Computed values

Compound, Space group, Case, Theory, Remark, Defect formation energy [eV]
La3CuN3, P4/mmm, "neutral La vacancy (6-fold site), 28-atom cell, from the pure elements", DFT-LDA, doubtful: it includes the strain energy of another functional's geometry, 5.5
FeIrB, Fdd2, "neutral C interstitial, 24-atom cell, from the pure elements", HSE06 hybrid DFT, doubtful: it includes the strain energy of another functional's geometry, 3.0
triclinic Pt5B2, P-1, "neutral native B interstitial (B(i)), 28-site supercell, μ_B at the B-rich limit", DFT (PBEsol), -, 0.2
monoclinic TaSn2SSe5, Cm, "neutral F at an interstitial site (F(i)), relative to the pure elements, supercell of 27 atoms", SevenNet-0 (machine-learned potential), doubtful: it includes the strain energy of another functional's geometry, -1.3
monoclinic PtPdTe2Se2, Pc, "neutral vacancy on the Pt sublattice (V(Pt)), relative to the pure elements, supercell of 24 atoms", DFT (PBEsol), doubtful, 0.8
tetragonal La2Pt3NiGa4, P-4m2, "neutral native Ga interstitial (Ga(i)), relative to the pure elements, supercell of 30 atoms", WC, doubtful: it includes the strain energy of another functional's geometry, 0.5
Rb2AsP2, Fmmm, "neutral P vacancy, 30-atom cell, from the pure elements", r2SCAN+D4, -, 1.4
Ba2Au, I4/mmm, "neutral Au vacancy, 27-atom cell, Ba-rich", r2SCAN meta-GGA, -, 0.2
hexagonal Zr3Ti2Ga3, P6_3/mcm, "neutral vacancy on the Zr sublattice (V(Zr)), zirconium-rich environment", r2SCAN meta-GGA, -, 3.8
trigonal HfZrAsP, P-3m1, "neutral vacancy on the Hf sublattice (V(Hf)), relative to the pure elements, supercell of 32 atoms", r2SCAN+SOC, doubtful: it includes the strain energy of another functional's geometry, 3.4
HfZrO4, I4_1md, "neutral Cu at an interstitial site (Cu(i)), relative to the pure elements, supercell of 24 atoms", DFT (PBEsol), -, 5.4
tetragonal Ba2AuSb, P4/mmm, "neutral vacancy on the Au sublattice (V(Au)), relative to the pure elements, supercell of 32 atoms", r2SCAN meta-GGA, -, 0.7
Mn2CoSb, F-43m, "neutral Sb vacancy, 32-atom cell, from the pure elements", r2SCAN meta-GGA, "doubtful: the run may have ended in a false, metastable or unconverged electronic or spin state", -2.6
tetragonal Zr4IrGa, I422, "neutral vacancy on the Zr sublattice (V(Zr)), relative to the pure elements, supercell of 24 atoms", MS-PBEl, doubtful: it includes the strain energy of another functional's geometry, 3.2
SrSi6N8, Imm2, "neutral Sr vacancy, Sr-rich", r2SCAN meta-GGA, -, 8.2
rhombohedral Co3AuSb12, R-3, "neutral Co antisite on the Sb site (Co(Sb)) (next to 2 Co), relative to the pure elements, supercell of 32 atoms", r2SCAN+rVV10, doubtful: it includes the strain energy of another functional's geometry, 1.9
EuCl2, Pnma, "neutral Li interstitial, 24-atom cell, Eu-rich", HSE06 hybrid DFT, doubtful: it includes the strain energy of another functional's geometry, 1.9
tetragonal EuC2, I4/mmm, "neutral O at an interstitial site (O(i)), 24-site supercell, μ_C at the C-rich limit", DFT (PBEsol), -, -1.8
GdCo4B, P6/mmm, "neutral Gd vacancy (20-fold site), 36-atom cell, from the pure elements", r2SCAN meta-GGA, -, 2.7
In3Ga4P4As3, R3m, "neutral In-on-As antisite (next to 1 Ga and 3 In), 42-atom cell, from the pure elements", GAM, doubtful: it includes the strain energy of another functional's geometry, 2.7
trigonal W2SSeTe2, P3m1, "neutral vacancy on the S sublattice (V(S)), relative to the pure elements, supercell of 24 atoms", r2SCAN meta-GGA, doubtful: it includes the strain energy of another functional's geometry, 4.0
cubic Cu2HfIn, Fm-3m, "neutral vacancy on the Cu sublattice (V(Cu)), copper-rich environment", r2SCAN meta-GGA, -, 0.4
La10In3Sb3, P-62m, "neutral Sb interstitial, 32-atom cell, from the pure elements", HSE06 hybrid DFT, doubtful: it includes the strain energy of another functional's geometry, -2.2
trigonal NaCuClI, P3m1, "neutral vacancy on the Cu sublattice (V(Cu)), relative to the pure elements, supercell of 36 atoms", HSE06 hybrid DFT, doubtful: it includes the strain energy of another functional's geometry, 1.0
trigonal NbW2S3Se3, P3m1, "neutral vacancy on the W sublattice (V(W)) (site 2 of 2), relative to the pure elements, supercell of 36 atoms", r2SCAN+SOC, doubtful: it includes the strain energy of another functional's geometry, 5.1
Ti3Cr3CN5, P3m1, "neutral Cr vacancy (site 3 of 3), 48-atom cell, from the pure elements", DFT (PBEsol), not the ground state, 0.8
triclinic Ge8S3Se5, P1, "neutral native Ge interstitial (Ge(i)), relative to the pure elements, supercell of 32 atoms", HSE06 hybrid DFT, doubtful: it includes the strain energy of another functional's geometry, 2.3
orthorhombic YRhB4, Pbam, "neutral vacancy on the B sublattice (V(B)), 4h position, fractional coordinates 0.11, 0.55, 0.5, under boron-rich conditions", r2SCAN meta-GGA, -, 1.1
triclinic Na4PuO4(OH)3·2H2O, P-1, "neutral vacancy on the H sublattice (V(H)), Wyckoff position 2i (0.43, 0.15, 0.15), H-rich limit", r2SCAN meta-GGA, -, 2.8
orthorhombic Li3FeN2, Ibam, "neutral vacancy on the Li sublattice (V(Li)), 8g position, fractional coordinates 0, 0.24, 0.25, Li-rich chemical potential", r2SCAN meta-GGA, -, 1.7
hexagonal Y3CoAlS7, P6_3, "neutral vacancy on the Y sublattice (V(Y)), relative to the pure elements, supercell of 24 atoms", HSE06 hybrid DFT, doubtful: it includes the strain energy of another functional's geometry, 7.7
Hf4SSeTe6, Pm, "neutral Hf interstitial, 24-atom cell, from the pure elements", r2SCAN+D3(BJ), -, -1.7